[r2SCAN with HSE06 band edges] CaLaGa3S7 (P21), F-on-S substitution, at (0.19, 0.0, 0.11) on Wyckoff site 2a, growth optimized to form this defect: formation energy with Fermi level at valence band top (charge +1) = -0.60 eV, formation energy with Fermi level at valence band top (charge -1) = 3.66 eV
[r2SCAN with HSE06 band edges] Ba2InO3F (P4/nmm), K-on-Ba substitution, Wyckoff position 2c at (0.25, 0.25, 0.38), growth conditions giving the defect its lowest formation energy (remark: further charges may be stable): formation energy with Fermi level at valence band top (charge 0) = 1.31 eV, formation energy with Fermi level at valence band top (charge -1) = 1.76 eV